Calculated properties

## Ba3ScNb2O9 (P-3m1)
r²SCAN results
interband imaginary permittivity ε″ at 3 eV: 0.13
interband imaginary permittivity ε″ at 5 eV: 4.1

## Ba2Pd4Sb3P (P-4m2, tetragonal)
r²SCAN results
interband imaginary permittivity ε″ at 0.5 eV: 56
interband imaginary permittivity ε″ at 0.75 eV: 37
interband imaginary permittivity ε″ at 1 eV: 31
interband imaginary permittivity ε″ at 1.25 eV: 20
interband imaginary permittivity ε″ at 1.5 eV: 12
interband imaginary permittivity ε″ at 2 eV: 7.3